Calculated properties

I41/amd Mo2N(001) on P4/mmm FePt(001)
functional: r2SCAN+rVV10
work of separation: 3.97 J/m²
shortest distance across: 2.20 Å
contact potential: -0.86 eV

cubic BaS (100) on a tetragonal MgH2 (100) substrate
functional: r2SCAN+rVV10
work of separation: 0.591 J/m²
shortest distance across: 2.45 Å
interface dipole: -2.11 eV

fcc Au (111) on a hexagonal Ti5Si3 (0001) substrate
functional: r2SCAN+rVV10
work of separation: 3.45 J/m²
shortest distance across: 2.45 Å
contact potential: 2.48 eV

Pm-3m SrTiO3(110) on P-3m1 Rb2PtC2(10-10)
functional: r2SCAN+rVV10
work of separation: 0.441 J/m²
shortest distance across: 2.72 Å
interface dipole: 2.07 eV

P41212 Ti5Si4(001) on P63/mmc Tm(10-11)
functional: r2SCAN+rVV10
work of separation: 3.09 J/m²
shortest distance across: 2.75 Å
contact potential: 1.09 eV

fcc Cu (100) on a monoclinic ZnAs2 (100) substrate
functional: r2SCAN+rVV10
remark: this method failed a lab check: work of separation
work of separation: 1.49 J/m²

polar orthorhombic hafnia-type HfO2 (110)/Ag (001) interface
functional: r2SCAN+rVV10
remark: this method failed a lab check: a work of adhesion's change between two substrates
work of separation: 1.05 J/m²
work of adhesion (at most twice the metal's surface energy): 1.05 J/m²
contact angle: 101 degrees

β-W (100) on a rock-salt TbN (100) substrate
functional: r2SCAN+rVV10
remark: this method failed a lab check: work of separation
work of separation: 3.63 J/m²

Fm-3m HfN(100) on Fm-3m Cu(111), fit 2
functional: r2SCAN+rVV10
work of separation: 2.69 J/m²
shortest distance across: 2.39 Å
contact potential: -2.73 eV

cubic NdSe (100) on a monoclinic Ni3Sn4 (001) substrate
functional: r2SCAN+rVV10
work of separation: 1.55 J/m²
shortest distance across: 2.47 Å
contact potential: -1.84 eV

tetragonal CuGaS2 (110) on an orthorhombic BaNb2O6 (010) substrate
functional: r2SCAN+rVV10
work of separation: 0.795 J/m²
shortest distance across: 1.90 Å
interface dipole: 1.53 eV

orthorhombic V6Si5 (010) on a tetragonal Ti5Te4 (110) substrate
functional: r2SCAN+rVV10
work of separation: 1.48 J/m²
shortest distance across: 2.61 Å
contact potential: 0.48 eV

monoclinic MgWO4 (110) on a tetragonal SrO2 (001) substrate
functional: r2SCAN+rVV10
work of separation: 0.50 J/m²
shortest distance across: 1.91 Å
interface dipole: 1.15 eV

β-Ta2N (0001) on a bcc W (110) substrate, coincidence cell 2
functional: r2SCAN+rVV10
work of separation: 6.70 J/m²
shortest distance across: 2.74 Å
contact potential: -0.00872 eV

HfC (001)/In (101) interface
functional: r2SCAN+rVV10
work of separation: 1.59 J/m²
work of adhesion (at most twice the metal's surface energy): 1.03 J/m²
contact angle: 0 degrees
spacing: 2.45 Å

P-3m1 CaZn2P2(0001) on P-6m2 InSe(0001)
functional: r2SCAN+rVV10
work of separation: 0.45 J/m²
shortest distance across: 2.75 Å
interface dipole: 0.48 eV

pyrochlore Ca2Ta2O7 (100) on a rock-salt NdN (100) substrate
functional: r2SCAN+rVV10
work of separation: 1.75 J/m²
shortest distance across: 1.95 Å
interface dipole: 2.37 eV

tetragonal TiAl3 (112) on an orthorhombic Pd3B (001) substrate
functional: r2SCAN+rVV10
work of separation: 3.59 J/m²
shortest distance across: 2.16 Å
contact potential: -0.79 eV

TiSi2 (010) [Cmcm] on a cubic Gd3Ga5O12 (110) substrate
functional: r2SCAN+rVV10
remark: this method failed a lab check: work of separation
work of separation: 2.58 J/m²

Cmc21 MoP2(111) on R-3m Sb2Te3(0001)
functional: r2SCAN+rVV10
remark: this method failed a lab check: work of separation
work of separation: 0.613 J/m²

R-3m BaTiF6(11-20) on I-42d CuAlS2(101)
functional: r2SCAN+rVV10
work of separation: 0.382 J/m²
shortest distance across: 1.78 Å
interface dipole: -1.24 eV

rutile RuO2 (101) on an antifluorite Li2O (111) substrate
functional: r2SCAN+rVV10
remark: this method failed a lab check: work of separation
work of separation: 0.726 J/m²

Pnma SrCO3(001) on I4/mmm Ba2PbO4(112)
functional: r2SCAN+rVV10
work of separation: 0.869 J/m²
shortest distance across: 2.37 Å
interface dipole: -1.33 eV

LiYF4 (112)/Rh (111) interface
functional: r2SCAN+rVV10
remark: this method failed a lab check: a work of adhesion's change between two substrates
work of separation: 0.58 J/m²
work of adhesion (at most twice the metal's surface energy): 0.58 J/m²
contact angle: 141 degrees

orthorhombic Nb2C (100) on a chalcopyrite-type CuPN2 (110) substrate
functional: r2SCAN+rVV10
remark: this method failed a lab check: work of separation
work of separation: 3.55 J/m²

P42/mnm TiO2(110) on F-43m InAs(110)
functional: r2SCAN+rVV10
work of separation: 0.251 J/m²
shortest distance across: 1.79 Å
interface dipole: 1.03 eV

cubic Ir (110) on a hexagonal AlN (11-20) substrate
functional: r2SCAN+rVV10
remark: this method failed a lab check: work of separation
work of separation: 2.83 J/m²